When BC8 elemental silicon is calculated with vdW-DF2, the unit cell volume (16 atoms) is 323.2 Å³ and the volume per atom is 20.20 Å³.
When Cs2BeSiO4 (space group F-43m) is calculated with r2SCAN, the unit cell volume is 463.0 Å³ and the number of atoms in the cell is 32.
When Li4Mo3CrSi4B4P16 (space group R3m) is calculated with HSE06, the unit cell volume (hexagonal axes) is 1462 Å³ and the number of atoms in the cell is 96.
When tetragonal Ba2TiO4 (dibarium titanate) (space group #139) is calculated with r2SCAN+rVV10, the unit cell volume is 211.8 Å³ and the number of formula units Z is 2.
When FeSb3(PO4)4 (space group Pm) is calculated with r2SCAN+U, the unit cell volume is 321.4 Å³ and the number of formula units Z is 1.
When trigonal Bi6Te5Se (space group #156) is calculated with PBE+D4, the unit cell volume is 394.2 Å³, the number of formula units Z is 1 and the volume per atom is 32.85 Å³.
We ran revPBE on monoclinic BaTi5O11 (barium pentatitanate) (space group #14) and found that its unit cell volume (Z = 4) is 849.3 Å³ and its volume per atom is 12.49 Å³.
We ran r2SCAN+U on ZnNi3FeRuO8 (space group R3m) and found that its unit cell volume (hexagonal axes) is 442.7 Å³ and its number of atoms in the cell is 42.
When tetragonal SrNbO3 (space group #127) is calculated with PBE, the unit cell volume (Z = 2) is 134.0 Å³.
When tetragonal K3Cl2Br (space group #139) is calculated with PBEsol, the unit cell volume is 384.2 Å³, the number of formula units Z is 2 and the volume per atom is 32.02 Å³.
When orthorhombic Sr3Zn8In3 (space group #71) is calculated with r2SCAN, the unit cell volume (28 atoms) is 614.3 Å³ and the volume per atom is 21.94 Å³.
When rhombohedral FePd4Si2 (space group #166) is calculated with PBEsol, the unit cell volume (hexagonal axes, 21 atoms) is 293.6 Å³.
When Zr2TiC2 (space group P4/mbm) is calculated with PBEsol, the unit cell volume is 126.4 Å³ and the number of formula units Z is 2.
We ran PBEsol on tetragonal GdSBr (space group #129) and found that its unit cell volume is 137.3 Å³, its number of formula units Z is 2 and its volume per atom is 22.88 Å³.
When LaB2 (space group P6/mmm) is calculated with PBEsol, the unit cell volume is 40.04 Å³ and the number of atoms in the cell is 3.
When tetragonal Sr5CaMg2Ag4 (space group #139) is calculated with HISS, the unit cell volume is 783.0 Å³ and the number of atoms in the cell is 24.
When cubic Fe8Co4SiGe3 (space group #215) is calculated with r2SCAN, the unit cell volume is 181.7 Å³, the number of atoms in the cell is 16 and the volume per atom is 11.36 Å³.
We ran HSE06 on tetragonal MgTe (magnesium telluride) (space group #136) and found that its unit cell volume (8 atoms) is 281.3 Å³.
When cotunnite-type lead difluoride is calculated with r2SCAN+rVV10, the unit cell volume (Z = 4) is 187.1 Å³.
We ran r2SCAN+D4 on CaCu2S2 (space group P-3m1) and found that its unit cell volume is 84.37 Å³, its number of formula units Z is 1 and its volume per atom is 16.87 Å³.
When hexagonal Ti4SnC2Se (space group #187) is calculated with PET-MAD-S 1.6 (machine-learned potential), the unit cell volume (Z = 1) is 114.0 Å³.
When triclinic C6H4F4Br2As2 (space group #2) is calculated with r2SCAN+D3(BJ)-ATM, the unit cell volume (18 atoms) is 292.3 Å³.
We ran r2SCAN on tetragonal Y2PdAg (space group #123) and found that its unit cell volume (Z = 1) is 90.46 Å³.
When orthorhombic CuCrTiS4 (space group #46) is calculated with MACE-MPA-0 (machine-learned potential), the unit cell volume is 497.9 Å³ and the number of atoms in the cell is 28.
We ran r2SCAN on monoclinic Sr2YBiSe5 (space group #8) and found that its unit cell volume (Z = 2) is 565.9 Å³.
When orthorhombic Ta6Te5 (space group #63) is calculated with rev-vdW-DF2, the unit cell volume (Z = 4) is 1203 Å³.
When tetragonal Sc2Zr2FeRuCo2 (space group #107) is calculated with r2SCAN, the unit cell volume (Z = 2) is 253.3 Å³.
When 3R-copper(I) aluminate is calculated with PBE, the unit cell volume (hexagonal axes) is 123.1 Å³ and the number of atoms in the cell is 12.
When AgTaS3 (space group R3c) is calculated with MACE-MPA-0 (machine-learned potential), the unit cell volume (hexagonal axes, 30 atoms) is 609.2 Å³.
We ran PET-OMat-S (machine-learned potential) on orthorhombic V2W2C3 (space group #44) and found that its unit cell volume is 151.8 Å³ and its number of atoms in the cell is 14.
When cubic Y2Rh6B (space group #225) is calculated with r2SCAN, the unit cell volume is 544.7 Å³ and the number of atoms in the cell is 36.
When Ag24PoS7Br8 (space group P-1) is calculated with r2SCANh, the unit cell volume is 930.4 Å³, the number of atoms in the cell is 40 and the volume per atom is 23.26 Å³.